Calculated properties

crystal  method  minimum distance across the interface d_min [angstrom]  interface dipole Δ [eV]
PtSi(101) grown on Ag₂O₃(110)  r2SCAN+rVV10  1.61  -1.37